Simulation summary

According to r2SCAN with spin–orbit coupling, n-type conduction in ZrGe2O6 (space group C2/c) has a maximum power factor divided by relaxation time at 300 K of 7.7 ×10¹⁰ W/(m K² s), a maximum power factor divided by relaxation time at 600 K of 19 ×10¹⁰ W/(m K² s) and a maximum power factor divided by relaxation time at 900 K of 27 ×10¹⁰ W/(m K² s).

At the PBEsol level, In3Ga3P2Sb2As2 (space group C2) shows a cell volume per atom of 26.3 Å³/atom.